First-principles data

SrMg$_{2}$Sn$_{2}$ [I4/mmm] was studied in HSE06 hybrid DFT, where its lowest optical phonon at the zone centre (negative if imaginary) equals 28.35 cm⁻¹.
VCoAl [Cmcm] was studied in r²SCAN+SOC, where its orbital moments (spins along a, V) equals 0.000 μB and its orbital moments (spins along c, V) equals -0.002 μB.
The (110) surface of ThFe2Al10 [Cmcm] (ending in half a plane of Al over Al) was studied in r2SCAN meta-GGA, where its work function equals 4.33 eV.
Within HSE06+SOC, n-type conduction in Sr$_{3}$Bi$_{2}$ [R$\bar{3}$] is found to have a Seebeck coefficient at 600 K (doping 1e+18 per cm³) of 8 μV/K, a Seebeck coefficient at 600 K (doping 1e+19 per cm³) of -203 μV/K, a Seebeck coefficient at 600 K (doping 1e+20 per cm³) of -101 μV/K and a Seebeck coefficient at 600 K (doping 1e+21 per cm³) of -42 μV/K.
Within r²SCAN+rVV10, BaSr2SnCl8 [Pmmm] is found to have an electron mass (along a) of 0.78 m_e and an electron mass (along b) of 1.2 m_e.
The (001) face of CrHfF$_{6}$ [I4/mmm] was studied in r2SCAN meta-GGA, where its surface ionization energy equals 5.16 eV.
NbIr$_{3}$(110) on MgTe$_{2}$(110) was studied in r²SCAN+rVV10 (remark: this method failed a lab check: work of separation), where its work of separation equals 3.01 J/m².
Within r²SCAN+rVV10, Ag$_{3}$BrCl$_{4}$ [Cc] is found to have a net moment of 0.00 μB/atom.